First-principles data

At the strained cells' stresses (r2SCAN) level, Na2MgSn in P63/mmc, No. 194 (temperature: 600, bands: hse06, carriers: holes, doping: 19) shows a longitudinal elastic constant supplied to AMSET of 54 GPa.

According to strained cells' stresses (r2SCAN), HgCd3Sb3As2P3 in P21, No. 4 (temperature: 600, bands: hse06, carriers: electrons, doping: 19) has a longitudinal elastic constant supplied to AMSET of 74 GPa.